First-principles data

- LiTmS2 in R-3m, rhombohedral: HSE magnetic moment 0.50 μB/atom
- Mg2ZrPd in F-43m: r²SCAN elastic constant C11 124 GPa, elastic constant C12 74.9 GPa, elastic constant C44 63.1 GPa